KNbO2F2 (space group P21/m) by r2SCAN => shortest Nb–O bond length 1.80 Å, shortest Nb–F bond length 2.01 Å, shortest K–F bond length 2.59 Å
NbW6Mo (space group Cmmm) by r2SCAN => shortest Nb–W bond length 2.75 Å, shortest W–Mo bond length 2.75 Å, d_NN(W–W) 2.75 Å
C5H9N3S (space group P-1) by r2SCAN+rVV10 => shortest H–N bond length 1.01 Å, shortest C–H bond length 1.09 Å, shortest C–N bond length 1.29 Å, shortest C–S bond length 1.70 Å
Hf4ZnC2Sb (space group P-6m2) by r2SCAN => shortest Hf–C bond length 2.28 Å, shortest Hf–Zn bond length 2.95 Å, shortest Hf–Sb bond length 3.00 Å
Sc20O19 (space group I4/m) by r2SCAN => shortest Sc–O bond length 2.18 Å
Ca2Ni2Zn15 (space group R-3m) by r2SCAN => d_NN(Zn–Zn) 2.51 Å, d_NN(Ni–Ni) 2.52 Å, shortest Ca–Ni bond length 3.06 Å
ternary skutterudite Ge3Ir2S3 by r2SCAN => shortest Ge–S bond length 2.37 Å, shortest Ge–Ir bond length 2.38 Å, shortest Ir–S bond length 2.40 Å
ordered TiPdIn0.5Al0.5 (space group P-6m2) by r2SCAN => shortest Pd–Al bond length 2.61 Å, shortest Pd–In bond length 2.61 Å, d_NN(Ti–Ti) 2.64 Å
V2Mo8Al (space group C2/m) by r2SCAN => shortest V–Mo bond length 2.63 Å, d_NN(Mo–Mo) 2.64 Å, shortest Mo–Al bond length 2.72 Å
Mg2AgAl3 (space group P63/mmc) by r2SCAN => d_NN(Al–Al) 2.63 Å, shortest Ag–Al bond length 2.68 Å, shortest Mg–Al bond length 3.10 Å
Nb2Au (space group P4/nmm) by r2SCAN => shortest Nb–Au bond length 2.82 Å, d_NN(Nb–Nb) 2.86 Å
K2CaYbSb2 (space group P-4m2) by r2SCAN+rVV10 => shortest Ca–Sb bond length 3.13 Å, shortest Yb–Sb bond length 3.13 Å, shortest K–Sb bond length 3.53 Å
CaCl2F2 (space group C2/m) by r2SCAN+rVV10 => d_NN(Cl–Cl) 2.01 Å, shortest Ca–F bond length 2.29 Å
Ba6PdAg (space group P-31c) by r2SCAN => shortest Ba–Pd bond length 3.19 Å, shortest Ba–Ag bond length 3.37 Å
Cs2Pb(SO4)2 (space group R-3m) by r2SCAN => shortest S–O bond length 1.47 Å, shortest Pb–O bond length 2.66 Å, shortest Cs–O bond length 2.91 Å
rhombohedral Sb2Te3 by r2SCAN+rVV10 => shortest Sb–Te bond length 3.00 Å
Sr2P2S6 (space group P21/c) by r2SCAN => shortest P–S bond length 2.02 Å, shortest Sr–S bond length 3.06 Å
Hf2CoCu3Al2 (space group P3m1) by r2SCAN => shortest Co–Al bond length 2.47 Å, shortest Cu–Al bond length 2.48 Å, shortest Hf–Co bond length 2.63 Å, shortest Hf–Cu bond length 2.64 Å
BaIrO4 (space group P-1) by r2SCAN => shortest Ir–O bond length 1.80 Å, shortest Ba–O bond length 2.63 Å
Ti7Se12 (space group P-1) by r2SCAN => shortest Ti–Se bond length 2.50 Å
TlErSnCl6 (space group P312) by r2SCAN+rVV10 => shortest Er–Cl bond length 2.61 Å, shortest Sn–Cl bond length 2.83 Å, shortest Tl–Cl bond length 3.16 Å
NaLa2PaN4 (space group Fmm2) by r2SCAN => shortest Pa–N bond length 2.20 Å, shortest Na–N bond length 2.52 Å, shortest La–N bond length 2.57 Å
Nb2PtSe2S4 (space group C2/m) by r2SCAN+rVV10 => shortest Pt–S bond length 2.33 Å, shortest Pt–Se bond length 2.45 Å, shortest Nb–S bond length 2.49 Å
CeMgPN (space group R-3m) by r2SCAN => shortest Ce–N bond length 2.21 Å, shortest Mg–P bond length 2.48 Å
Ca3Al11 (space group Immm) by r2SCAN => d_NN(Al–Al) 2.62 Å, shortest Ca–Al bond length 3.18 Å
SrPdZn6 (space group P4/mmm) by r2SCAN => d_NN(Zn–Zn) 2.52 Å, shortest Pd–Zn bond length 2.56 Å, shortest Sr–Zn bond length 3.33 Å
NaCrSe2 (space group R-3m) by r2SCAN => shortest Cr–Se bond length 2.57 Å, shortest Na–Se bond length 2.96 Å
Ti3O (space group Cmmm) by r2SCAN => shortest Ti–O bond length 2.04 Å
ordered CuSiAs0.5P1.5 (space group C2) by r2SCAN => shortest Cu–P bond length 2.25 Å, shortest Si–P bond length 2.26 Å, shortest Cu–As bond length 2.37 Å
W5RhIr4 (space group P4/mmm) by r2SCAN => shortest W–Rh bond length 2.75 Å, d_NN(Ir–Ir) 2.76 Å, shortest W–Ir bond length 2.76 Å, d_NN(W–W) 2.76 Å
AlVO4 (space group Cmcm) by r2SCAN => shortest V–O bond length 1.65 Å, shortest Al–O bond length 1.89 Å
Mg2ZrPt3 (space group P-3m1) by r2SCAN => shortest Mg–Pt bond length 2.72 Å, shortest Zr–Pt bond length 2.72 Å